crystal  symmetry  system  theory  result  measured
NbPtCuZn  F-43m  -  DFT-r2SCAN  E_hull 82 meV per atom; energy of cohesion 4.73 eV/atom; N(E_F) 0.21 per eV per atom; Sommerfeld parameter γ from the bare DOS at E_F 1.96 mJ/(mol K²); crystallographic density D_x 11.75 g/cm³; formation enthalpy with spin-orbit coupling -0.357 eV/atom  -
2H-SiC  P6_3mc  wurtzite-type initial configuration  PET-OMAD-S (machine-learned potential)  lowest ω_opt(Γ) (< 0 if imaginary) 256.7 cm-1; orientation-averaged linear thermal expansion coefficient α_L(300 K) 2.484 10⁻⁶/K; basal-plane linear expansion coefficient α_⊥ at room temperature 1.623 10⁻⁶/K; linear thermal expansivity along c at room temperature 4.207 10⁻⁶/K; Grüneisen parameter at room temperature 0.725; constant-pressure heat capacity at room temperature 27.32 J/(mol K)  SiC (4H, P63mc): linear thermal expansion coefficient 4.16 10⁻⁶/K (along c); SiC (6H, P63mc): linear thermal expansion coefficient 4.3 10⁻⁶/K (in the basal plane); SiC (phase not stated): linear thermal expansion coefficient 4.8 10⁻⁶/K (ceramic, sintered), Grüneisen parameter 0.76 (300 K), heat capacity 27.6 J/(mol K) (mirror-blank material, density 3.13 g/cm3)
MoCoPt2  P4/mmm  -  PBEsol+DMFT  linear specific heat coefficient γ 23.684 mJ/(mol K²)  -
Pd3Sn2Se2  R-3m  -  DFT-r2SCAN  E_hull 112 meV per atom; energy of cohesion 3.80 eV/atom; N(E_F) 0.51 per eV per atom; Sommerfeld parameter γ from the bare DOS at E_F 8.40 mJ/(mol K²); crystallographic density D_x 8.31 g/cm³; formation enthalpy with spin-orbit coupling -0.385 eV/atom  -
RuNiAu2  P4mm  -  PBEsol+DMFT  linear specific heat coefficient γ 14.492 mJ/(mol K²)  -
Pd3Pt3Au2  C2/m  -  DFT-r2SCAN  E_hull 57 meV per atom; energy of cohesion 4.54 eV/atom; N(E_F) 1.29 per eV per atom; Sommerfeld parameter γ from the bare DOS at E_F 24.40 mJ/(mol K²); crystallographic density D_x 17.19 g/cm³; formation enthalpy with spin-orbit coupling -0.026 eV/atom  -
Y5HfZn6  Immm  -  DFT-r2SCAN  E_hull 39 meV per atom; energy of cohesion 3.31 eV/atom; N(E_F) 0.70 per eV per atom; Sommerfeld parameter γ from the bare DOS at E_F 19.8 mJ/(mol K²); crystallographic density D_x 6.50 g/cm³; formation enthalpy with spin-orbit coupling -0.331 eV/atom  -
Sc4AuC2P  P-6m2  -  DFT-r2SCAN  E_hull 82 meV per atom; energy of cohesion 5.64 eV/atom; N(E_F) 0.20 per eV per atom; Sommerfeld parameter γ from the bare DOS at E_F 3.84 mJ/(mol K²); crystallographic density D_x 5.49 g/cm³; formation enthalpy with spin-orbit coupling -0.869 eV/atom  -
Y2BC2  I4/mmm  -  DFT-r2SCAN  E_hull 1 meV per atom; energy of cohesion 6.52 eV/atom; N(E_F) 0.47 per eV per atom; Sommerfeld parameter γ from the bare DOS at E_F 5.50 mJ/(mol K²); crystallographic density D_x 4.88 g/cm³  -
Y2Pd3PtAl4  P-4m2  -  DFT-r2SCAN  E_hull 60 meV per atom; energy of cohesion 5.02 eV/atom; N(E_F) 0.66 per eV per atom; Sommerfeld parameter γ from the bare DOS at E_F 15.5 mJ/(mol K²); crystallographic density D_x 7.24 g/cm³; formation enthalpy with spin-orbit coupling -0.959 eV/atom  -
La5MgIn4  P4/mmm  -  DFT-r2SCAN  E_hull 43 meV per atom; energy of cohesion 3.63 eV/atom; N(E_F) 0.75 per eV per atom; Sommerfeld parameter γ from the bare DOS at E_F 17.8 mJ/(mol K²); crystallographic density D_x 6.27 g/cm³  -
BaNiZn  P6_3/mmc  -  PBEsol+DMFT  linear specific heat coefficient γ 3.858 mJ/(mol K²)  -